DFT results

KHg3 in #223 / r2SCAN / volume of the unit cell 238.9 Å³ / number of formula units Z 2
Ge2SnN4 in #160 / SevenNet-0 (machine-learned potential) / volume of the unit cell (hexagonal axes) 481.1 Å³ / number of atoms in the cell 42 / volume per atom 11.46 Å³
Cs3ClBr2 in #71 / r2SCAN+D3(BJ) / volume of the unit cell (Z = 2) 550.2 Å³ / volume per atom 45.85 Å³
LiAg2TaSe4 in #82 / r2SCAN / volume of the unit cell (16 atoms) 416.6 Å³
Cd4SSe2Te in #121 / PBEsol / volume of the unit cell 457.3 Å³ / number of formula units Z 2 / volume per atom 28.58 Å³
cubic CdSe in #216 / LDA / volume of the unit cell (Z = 4) 220.3 Å³
SnSiO4 in #216 / PBEsol / volume of the unit cell (24 atoms) 539.6 Å³ / volume per atom 22.48 Å³
Ba6Cd2As2S5 in R-3m / r2SCAN+rVV10 / volume of the unit cell (hexagonal axes, Z = 3) 1387 Å³
TeBr2 in #136 / rev-vdW-DF2 / volume of the unit cell 243.3 Å³ / number of formula units Z 2 / volume per atom 40.55 Å³
In3Zn in #221 / PBEsol / volume of the unit cell (4 atoms) 91.07 Å³ / volume per atom 22.77 Å³
CsAsH in #12 / PET-OMAD-S (machine-learned potential) / volume of the unit cell 337.2 Å³ / number of formula units Z 4 / volume per atom 28.10 Å³
19H-SiC / PET-OMAD-S+D3(BJ) (machine-learned potential) / volume of the unit cell (38 atoms) 386.4 Å³
Hg3Au2S4 in #50 / r2SCAN+rVV10 / volume of the unit cell 454.0 Å³ / number of formula units Z 2
Rb2YScSe3S in #6 / PBEsol / volume of the unit cell (8 atoms) 218.6 Å³ / volume per atom 27.32 Å³
Cd2Hg2ZnSTe4 in #8 / r2SCAN / volume of the unit cell 634.9 Å³ / number of formula units Z 2 / volume per atom 31.75 Å³
Y3Pt2Ga in #123 / LDA / volume of the unit cell 123.3 Å³ / number of formula units Z 1